When Sr2RhSnO6 (#14) is calculated with r²SCAN, the hole mass (along b) is 4.3 m_e, the hole mass (at 6° from c) is 4.5 m_e and the hole mass (at 6° from the normal to the bc plane) is 10 m_e. When KZr(HPO4)(PO4) (#13) is calculated with r²SCAN, the field gradient Vzz (Zr) is -1.15 ×10²¹ V/m², the field gradient's asymmetry (Zr) is 0.34, the quadrupole coupling size (Zr) is 4.90 MHz, the highest NQR line (Zr) is 1.44 MHz, the field gradient Vzz (H) is 1.66 ×10²¹ V/m² and the field gradient's asymmetry (H) is 0.16.